orthorhombic AlNbO4 (No. 18) by optPBE-vdW -> transverse speed of sound in a polycrystal 4.539 km/s, elastic Debye temperature 689.2 K
orthorhombic Li4CuNCl2 (No. 71) by PBEsol -> transverse speed of sound in a polycrystal 3.095 km/s, elastic Debye temperature 412.6 K
tetragonal BAl4Sb5 (No. 82) by PBEsol -> transverse speed of sound in a polycrystal 2.748 km/s, elastic Debye temperature 305.0 K
AuAsS2 (P-1) by PBEsol -> transverse speed of sound in a polycrystal 1.331 km/s, elastic Debye temperature 155.2 K
monoclinic Ge3C (No. 12) by LDA -> transverse speed of sound in a polycrystal 3.737 km/s, elastic Debye temperature 486.1 K